MACE-MPA-0 (machine-learned potential) predicts that Au1 Ir2 La2 (P2/m) has a conventional cell volume of 119.3 Å³ and a number of atoms in the cell of 5.